Calculated properties

Calculations on HfZr3Pd8 (space group Immm) with r²SCAN yield a N(E) within ~0.4 eV of E_F of 0.515 states/eV per atom, a max. Γ phonon freq. (computed cell) of 194.3 cm-1 and a mixing enthalpy with respect to I4/mmm HfPd2 and I4/mmm ZrPd2 of 0.196 meV atom⁻¹.